{"formula": "tetragonal Hf2ZrCo", "sg": "P4/mmm", "xc": "r2SCAN", "magnetic moment [μB per atom]": 0.3}
{"formula": "BiMn2Se4", "sg": "Cmcm", "xc": "r2SCAN", "magnetic moment [μB per atom]": 1.3}
{"formula": "rhombohedral CdSn4Te5", "sg": "R-3m", "xc": "r2SCAN+rVV10", "magnetic moment [μB per atom]": 0.0}
{"formula": "rhombohedral Cs4MgCl6", "sg": "R-3c", "xc": "r2SCAN+rVV10", "magnetic moment [μB per atom]": 0.0}
{"formula": "CoPd5", "sg": "Cmmm", "xc": "PBEsol+SOC", "magnetic moment [μB per atom]": 0.6}
{"formula": "cubic ZnIn7Ga24N32", "sg": "P-43m", "xc": "r2SCANh", "magnetic moment [μB per atom]": 0.0}
{"formula": "rhombohedral Nb4Mo2Co7", "sg": "R3m", "case": "(0001) plane strained biaxially by +1.2%", "xc": "PBEsol", "magnetic moment [μB per atom]": 0.1}
{"formula": "monoclinic Sc7C2Cl10", "sg": "C2/m", "xc": "r2SCAN", "magnetic moment [μB per atom]": 0.0}
{"formula": "monoclinic TlPb2PuBr8", "sg": "P2/m", "xc": "r2SCAN+rVV10", "magnetic moment [μB per atom]": 0.4}
{"formula": "MoAs23Te12Se24", "sg": "Pm", "xc": "vdW-DF-cx", "remark": "the magnetic order is undecided", "magnetic moment [μB per atom]": 0.0}
{"formula": "MgNbN2", "sg": "I41/amd", "xc": "r2SCAN", "magnetic moment [μB per atom]": 0.0}
{"formula": "PdInSb", "sg": "P42/mmc", "xc": "r2SCAN", "magnetic moment [μB per atom]": 0.0}
{"formula": "cubic TiMnIrSn", "sg": "F-43m", "case": "(110) face, 6.5-Å-thick slab", "xc": "r2SCAN+rVV10", "remark": "doubtful", "magnetic moment [μB per atom]": 1.0}
{"formula": "cubic RbWO3", "sg": "Pm-3m", "xc": "r2SCAN", "magnetic moment [μB per atom]": 0.0}
{"formula": "rhombohedral Nb2VC2", "sg": "R3m", "xc": "r2SCAN", "magnetic moment [μB per atom]": 0.0}
{"formula": "orthorhombic KAgPaAsSe2", "sg": "Cmcm", "xc": "r2SCAN", "magnetic moment [μB per atom]": 0.0}
{"formula": "monoclinic CsAgCuF5", "sg": "C2/c", "xc": "r2SCAN+U+rVV10", "magnetic moment [μB per atom]": 0.0}
{"formula": "tetragonal CoCrSbO6", "sg": "P4_2nm", "xc": "r2SCAN+U", "magnetic moment [μB per atom]": 0.0}
{"formula": "orthorhombic LiB6C", "sg": "Amm2", "xc": "r2SCAN+rVV10", "magnetic moment [μB per atom]": 0.0}
{"formula": "Fe5Co2", "sg": "C2/m", "xc": "r2SCAN", "magnetic moment [μB per atom]": 2.4}
{"formula": "monoclinic RuV2O7", "sg": "C2/m", "xc": "r2SCAN+rVV10", "magnetic moment [μB per atom]": 0.0}
{"formula": "tetragonal Sc2Ti2Sn2N", "sg": "I4/mmm", "xc": "r2SCAN", "magnetic moment [μB per atom]": 0.0}
{"formula": "hexagonal Co3Cu", "sg": "P-6m2", "case": "(0001) plane strained biaxially by +1.6%", "xc": "PBEsol", "magnetic moment [μB per atom]": 1.2}
{"formula": "Tl2Cu2PuTe4", "sg": "C2/m", "xc": "r2SCAN+rVV10", "magnetic moment [μB per atom]": 0.0}